First-principles data

Calculations on Cd5S3Te2 (I-4m2) with MACE-MPA-0 (machine-learned potential) yield a volume of the conventional unit cell of 602.8 Å³ and a number of atoms in the cell of 20.

With PBE+U, we obtain for LiZnFeF6 (P-31c) a volume of the conventional unit cell of 202.7 Å³ and a number of formula units Z of 2.

With r²SCAN, we obtain for cubic ReCo2 (Fd-3m, No. 227) a volume of the conventional unit cell (24 atoms) of 284.4 Å³.

Calculations on orthorhombic ErRu3Si2 (Imma, No. 74) with r²SCAN yield a volume of the conventional unit cell of 376.1 Å³, a number of atoms in the cell of 24 and a volume per atom of 15.67 Å³.

Calculations on tetragonal Pd2GeSi (P4/mmm, No. 123) with PBEsol yield a volume of the conventional unit cell of 59.04 Å³ and a number of formula units Z of 1.

Calculations on Cs9Cr5O12Cl12 (I4/m) with r²SCAN+U yield a volume of the conventional unit cell (Z = 2) of 2218 Å³ and a volume per atom of 29.18 Å³.

Calculations on stannite Ag2CdGeSe4 (I-42m, No. 121) with HSEsol yield a volume of the conventional unit cell of 409.4 Å³ and a number of formula units Z of 2.

Calculations on orthorhombic BeSiAs2 (Pna21, No. 33) with HSE06 yield a volume of the conventional unit cell (Z = 4) of 301.8 Å³ and a volume per atom of 18.86 Å³.

With MACE-MPA-0 (machine-learned potential), we obtain for tetragonal CaGeO2S (P4mm, No. 99) a volume of the conventional unit cell (Z = 1) of 76.51 Å³.

With r²SCAN, we obtain for triclinic Co8Ge13Te11 (P1, No. 1) a volume of the conventional unit cell (Z = 1) of 657.9 Å³.

Calculations on monoclinic Li4ZrPbO6 (C2, No. 5) with AM05 yield a volume of the conventional unit cell of 250.2 Å³ and a number of formula units Z of 2.

With r²SCAN, we obtain for cubic LuIn3 (Pm-3m, No. 221) a volume of the conventional unit cell (Z = 1) of 95.07 Å³ and a volume per atom of 23.77 Å³.

With r²SCAN, we obtain for monoclinic Y3InN4 (P2/c, No. 13) a volume of the conventional unit cell of 226.9 Å³, a number of formula units Z of 2 and a volume per atom of 14.18 Å³.

With r²SCAN+rVV10, we obtain for trigonal SrGaGeH (P3m1, No. 156) a volume of the conventional unit cell (4 atoms) of 75.56 Å³.

Calculations on alpha-LiIO3 with r²SCAN+rVV10 yield a volume of the conventional unit cell (10 atoms) of 129.2 Å³.

With PBEsol, we obtain for tetragonal Pt2Ge (I4/mmm, No. 139) a volume of the conventional unit cell (6 atoms) of 98.47 Å³.